compound & symmetry & method & remark & result \\
\hline
GaAsP (P fraction 0.875)/Al₀.₈₁₂₅Ga₀.₁₈₇₅As₀.₈₇₅P₀.₁₂₅ heterostructure (substrate: GaAs(001)) & - & HSE06 with spin–orbit coupling & - & CBO (Al₀.₈₁₂₅Ga₀.₁₈₇₅As₀.₈₇₅P₀.₁₂₅ − GaAs₀.₁₂₅P₀.₈₇₅) 0.0758 eV; VBO (GaAs₀.₁₂₅P₀.₈₇₅ − Al₀.₈₁₂₅Ga₀.₁₈₇₅As₀.₈₇₅P₀.₁₂₅) 0.277 eV; calculated energy gap of GaAs₀.₁₂₅P₀.₈₇₅ 1.61 eV; calculated energy gap of Al₀.₈₁₂₅Ga₀.₁₈₇₅As₀.₈₇₅P₀.₁₂₅ 1.97 eV \\
ordered InGaTe₀.₅Se₂.₅ & No. 8 & PBEsol+D3(BJ) & doubtful: it includes the strain energy of another functional's geometry & InGaSe₃–InGaTe₃ mixing energy (Cmc21 endmembers as reference) 2.737 meV/atom \\